Q: What does r2SCAN+rVV10 give for triclinic Tl2SiS3 (P-1, triclinic)?
A: The rms displacement along one axis at 298 K (Tl) is 0.187 Å, the rms displacement along one axis at 298 K (Si) is 0.134 Å and the rms displacement along one axis at 298 K (S) is 0.156 Å.

Q: What does r2SCAN meta-GGA give for D024 TiPt3?
A: The rms displacement along one axis at 298 K (Ti) is 0.069 Å and the rms displacement along one axis at 298 K (Pt) is 0.063 Å.

Task: estimate the r2SCAN meta-GGA result for orthorhombic Nd2HfS5 (Pnma, orthorhombic).
Answer: rms displacement along one axis at 298 K (Nd) 0.080 Å, rms displacement along one axis at 298 K (Hf) 0.074 Å and rms displacement along one axis at 298 K (S) 0.083 Å

Q: What does r2SCAN meta-GGA give for tetragonal KNaLaNbO5 (P4/nmm, tetragonal)?
A: The rms displacement along one axis at 298 K (K) is 0.165 Å, the rms displacement along one axis at 298 K (Na) is 0.096 Å, the rms displacement along one axis at 298 K (La) is 0.075 Å, the rms displacement along one axis at 298 K (Nb) is 0.070 Å and the rms displacement along one axis at 298 K (O) is 0.101 Å.

Task: estimate the r2SCAN meta-GGA result for Nd3CuSiS7 (P63).
Answer: rms displacement along one axis at 298 K (Nd) 0.083 Å, rms displacement along one axis at 298 K (Cu) 0.105 Å, rms displacement along one axis at 298 K (Si) 0.080 Å and rms displacement along one axis at 298 K (S) 0.087 Å

Task: estimate the r2SCAN meta-GGA result for trigonal SrCaAg2P2 (P-3m1, trigonal).
Answer: rms displacement along one axis at 298 K (Sr) 0.097 Å, rms displacement along one axis at 298 K (Ca) 0.105 Å, rms displacement along one axis at 298 K (Ag) 0.107 Å and rms displacement along one axis at 298 K (P) 0.101 Å

Task: estimate the r2SCAN meta-GGA result for BaZn2Sn2O7 (I4/mmm).
Answer: rms displacement along one axis at 298 K (Ba) 0.082 Å, rms displacement along one axis at 298 K (Zn) 0.083 Å, rms displacement along one axis at 298 K (Sn) 0.056 Å and rms displacement along one axis at 298 K (O) 0.090 Å

Q: What does r2SCAN meta-GGA give for orthorhombic TiCoP (Pnma, orthorhombic)?
A: The rms displacement along one axis at 298 K (Ti) is 0.057 Å, the rms displacement along one axis at 298 K (Co) is 0.057 Å and the rms displacement along one axis at 298 K (P) is 0.056 Å.

Q: What does r2SCAN meta-GGA give for monoclinic Ca2GaVO6 (P21/c, monoclinic)?
A: The rms displacement along one axis at 298 K (Ca) is 0.085 Å, the rms displacement along one axis at 298 K (Ga) is 0.062 Å, the rms displacement along one axis at 298 K (V) is 0.065 Å and the rms displacement along one axis at 298 K (O) is 0.078 Å.

Q: What does r2SCAN meta-GGA give for swedenborgite (NaBe4SbO7)?
A: The rms displacement along one axis at 298 K (Na) is 0.133 Å, the rms displacement along one axis at 298 K (Be) is 0.066 Å, the rms displacement along one axis at 298 K (Sb) is 0.047 Å and the rms displacement along one axis at 298 K (O) is 0.070 Å.

Task: estimate the r2SCAN+rVV10 result for monoclinic SrHfTe3 (C2/m, monoclinic).
Answer: rms displacement along one axis at 298 K (Sr) 0.129 Å, rms displacement along one axis at 298 K (Hf) 0.115 Å and rms displacement along one axis at 298 K (Te) 0.115 Å

Q: What does r2SCAN meta-GGA give for orthorhombic Y4O4S3 (Amm2, orthorhombic)?
A: The rms displacement along one axis at 298 K (Y) is 0.071 Å, the rms displacement along one axis at 298 K (O) is 0.077 Å and the rms displacement along one axis at 298 K (S) is 0.096 Å.